| Crystal | Symmetry | Case | Method | Result |
|---|---|---|---|---|
| monoclinic Ir1 Sc1 Y1 | C2/m, No. 12 | - | r2SCAN meta-GGA | colour CIELAB (L*) 72; colour CIELAB (a*) 13; colour CIELAB (b*) 5; colour CIELAB (C*) 14 |
| FeCoPBr | Pmm2 | sheet, 4 layers | rev-vdW-DF2 | cleavage energy 0.5 J/m² |
| Na2Cd(SO4)2·4H2O | P21/c | - | r2SCAN meta-GGA | electrons per atom (filled shells, O 2p) 5.0; band centre from the valence band top (filled shells, O 2p) -2.96 eV |
| monoclinic Mg3 S1 Se2 | Cc, No. 9 | - | r2SCAN+rVV10 | mean Bader charge (Mg) 1.66 e; mean Bader charge (Se) -1.65 e; mean Bader charge (S) -1.69 e |